At the MACE-MPA-0 (machine-learned potential) level, InAlAs2 in Amm2 shows a unit cell volume of 169.2 Å³ and a number of atoms in the cell of 8.
At the MS0 level, PtS<sub>2</sub>Sc<sub>6</sub> in P-62m, hexagonal shows a unit cell volume of 174.4 Å³ and a number of formula units Z of 1.
At the PBEsol level, HgCdSeTe in P4/mmm shows a unit cell volume of 99.22 Å³, a number of formula units Z of 1 and a volume per atom of 24.80 Å³.
At the MACE-MPA-0 (machine-learned potential) level, Al<sub>2</sub>NP in P-4m2, tetragonal shows a unit cell volume (Z = 1) of 59.06 Å³.
According to PET-OMAD-S (machine-learned potential), N<sub>4</sub>W<sub>3</sub>Zr in Pm-3m, cubic has a unit cell volume (8 atoms) of 83.05 Å³ and a volume per atom of 10.38 Å³.
According to PET-OMAD-S (machine-learned potential), MgAlGaO4 in Imma has a unit cell volume of 272.3 Å³ and a number of atoms in the cell of 28.
According to PBE, HfTi2Nb3N6 in Pmm2 has a unit cell volume (12 atoms) of 127.5 Å³.
At the SevenNet-0 (machine-learned potential) level, AlFeMn<sub>14</sub> in Amm2, orthorhombic shows a unit cell volume (32 atoms) of 352.0 Å³ and a volume per atom of 11.00 Å³.
At the HSE06 level, LaLuMg<sub>3</sub>Sc in I4/mmm, tetragonal shows a unit cell volume of 648.5 Å³ and a number of formula units Z of 4.
According to r²SCAN, Ag<sub>7</sub>Ga<sub>3</sub> in C2/m, monoclinic has a unit cell volume (20 atoms) of 338.0 Å³.
At the CHGNet 0.3.0 (machine-learned potential) level, Ba<sub>3</sub>Mn<sub>2</sub>O<sub>9</sub>Sc in P-3m1, trigonal (remark: not the ground state) shows a unit cell volume (Z = 1) of 200.5 Å³ and a volume per atom of 13.36 Å³.
According to SevenNet-l3i5 (machine-learned potential), Na2NiBr5 in I4mm (remark: doubtful: it relaxed to a cell whose proportions differ from the given one's by over 8%) has a unit cell volume (Z = 2) of 507.9 Å³ and a volume per atom of 31.74 Å³.
According to r2SCAN+rVV10, NiTe in P42/m has a unit cell volume (16 atoms) of 334.2 Å³.
According to PET-OMat-S (machine-learned potential), IrO2 in P42/mnm has a unit cell volume of 65.82 Å³ and a number of formula units Z of 2.
At the PBEsol level, GaIn<sub>3</sub>P<sub>4</sub> in Cm, monoclinic shows a unit cell volume of 383.9 Å³, a number of formula units Z of 2 and a volume per atom of 23.99 Å³.
According to PET-OMat-S (machine-learned potential), Ge<sub>3</sub>Si<sub>4</sub>Sn<sub>3</sub> in Imm2, orthorhombic has a unit cell volume of 514.8 Å³ and a number of atoms in the cell of 20.